Computed values

compound  space group  method  result
MnSnBr6  R-3  HISS  total spin moment per formula unit 0.00 μB
PbGeAs2  I-42d  r²SCAN+rVV10  magnetic moment per formula unit 0.00 μB
BaCu(CO3)F2  P63/m  DFT (r2SCAN)  net moment m per formula unit 1.00 Bohr magnetons
Ca5Bi2Te2S6  P-3m1  r²SCAN+rVV10  net magnetic moment 0.00 μB/formula unit
K8Pb3MgCl16  C2/m  r²SCAN+rVV10  total magnetic moment per formula unit 0.00 μB
Li3Ca2YbPb3  P-6m2  DFT (r2SCAN)  magnetic moment 0.00 μB per formula unit
CaBiHgO3  P-3m1  r²SCAN+rVV10  net moment per formula unit 0.00 μB
SrAl2Te4  I422  r²SCAN+rVV10  total magnetic moment 0.00 μB per formula unit
LaH3  Fm-3m  DFT (r2SCAN)  net magnetic moment 0.00 μB/formula unit
Fe2Ti3W(PO4)6  P1  r²SCAN+U  net moment per formula unit 4.00 μB
MnONH  R3m  r²SCAN+rVV10  magnetic moment 0.00 μB per formula unit
NaRe3O9  P4/mmm  DFT (r2SCAN)  net magnetisation 0.00 μB per formula unit